Simulation summary

tetragonal ThCr2Si2 in I4/mmm, #139; DFT (PBE); unit-cell volume 174.5 Å³; number of atoms in the cell 10